DFT results

GdMn2O5 [Pbam], at a temperature of 600 K
functional: r2SCAN+U
lattice thermal conductivity within one 100 nm grain (a): 2.8 W/(m K)
lattice thermal conductivity within one 100 nm grain (b): 3.9 W/(m K)
lattice thermal conductivity within one 100 nm grain (c): 4.6 W/(m K)

Ba3MgRu2O9 [P63/mmc], at 600 K
functional: r2SCAN
lattice thermal conductivity within one 100 nm grain (a): 1.8 W/(m K)
lattice thermal conductivity within one 100 nm grain (b): 1.8 W/(m K)
lattice thermal conductivity within one 100 nm grain (c): 1.9 W/(m K)

FeInF6 [P-31c], at a temperature of 600 K
functional: r2SCAN+U
lattice thermal conductivity within one 100 nm grain (a): 1.7 W/(m K)
lattice thermal conductivity within one 100 nm grain (b): 1.7 W/(m K)
lattice thermal conductivity within one 100 nm grain (c): 2.9 W/(m K)

Nd2NiMnO6 [P21/c], at 600 K
functional: r2SCAN+U
lattice thermal conductivity within one 100 nm grain (a): 2.5 W/(m K)
lattice thermal conductivity within one 100 nm grain (b): 2.2 W/(m K)
lattice thermal conductivity within one 100 nm grain (c): 2.5 W/(m K)

MnHfSnO6 [P42nm], at a temperature of 300 K
functional: r2SCAN+U
lattice thermal conductivity within one 100 nm grain (a): 8.9 W/(m K)
lattice thermal conductivity within one 100 nm grain (b): 8.9 W/(m K)
lattice thermal conductivity within one 100 nm grain (c): 6.6 W/(m K)

ScCrTeO6 [P-31c], at a temperature of 600 K
functional: r2SCAN+U
lattice thermal conductivity within one 100 nm grain (a): 5.2 W/(m K)
lattice thermal conductivity within one 100 nm grain (b): 5.2 W/(m K)
lattice thermal conductivity within one 100 nm grain (c): 3.8 W/(m K)

vanadium(II) oxide [Pmmn], at a temperature of 300 K
functional: r2SCAN+U
lattice thermal conductivity within one 100 nm grain (a): 39 W/(m K)
lattice thermal conductivity within one 100 nm grain (b): 32 W/(m K)
lattice thermal conductivity within one 100 nm grain (c): 27 W/(m K)

Na2PdP2O7 [C2/c], at a temperature of 600 K
functional: r2SCAN
lattice thermal conductivity within one 100 nm grain (a): 1.2 W/(m K)
lattice thermal conductivity within one 100 nm grain (b): 0.94 W/(m K)
lattice thermal conductivity within one 100 nm grain (c): 1.2 W/(m K)